DFT results

FeSc2RuTe6 (Pc) by r²SCAN+rVV10 → net magnetic moment 0.00 μB/formula unit
CdZnAs4 (P41) by r²SCAN+rVV10 → net magnetic moment 0.00 μB/formula unit
LiSb3O4Br2 (Amm2) by r2SCAN → net magnetic moment 0.00 μB/formula unit
SmRuSi (P4/nmm) by PBE (remark: 4f moments left out) → net magnetic moment 0.00 μB/formula unit
BiMnRhSe4 (P2/c) by r²SCAN+rVV10 → net magnetic moment 0.00 μB/formula unit
W2Ni3As (P63/mmc) by r2SCAN → net magnetic moment 1.25 μB/formula unit
Y2TiIn2 (Immm) by PBEsol+SOC (remark: doubtful: a missing or small moment may come from starting with too little spin, or none) → net magnetic moment 0.00 μB/formula unit
PdAsH (P42/mmc) by r2SCAN → net magnetic moment 0.00 μB/formula unit
MgMnB4 (Pbam) by r2SCAN → net magnetic moment 0.00 μB/formula unit
AgInV2O6 (P4/mmm) by PBEsol (remark: doubtful; another spin order may be lower) → net magnetic moment 0.67 μB/formula unit
Ag3Sb (I4/mmm) by PBEsol → net magnetic moment 0.00 μB/formula unit
Er3CuGeS7 (P63) by r²SCAN+rVV10 (remark: 4f moments left out) → net magnetic moment 0.00 μB/formula unit
HBrO (P212121) by r²SCAN+rVV10 → net magnetic moment 0.00 μB/formula unit
MgPd5P4 (P2/c) by r²SCAN+rVV10 → net magnetic moment 0.00 μB/formula unit
KZn2RhSe4 (P-3m1) by HSE06 → net magnetic moment 0.00 μB/formula unit
BeZr2O5 (P21/c) by r2SCAN → net magnetic moment 0.00 μB/formula unit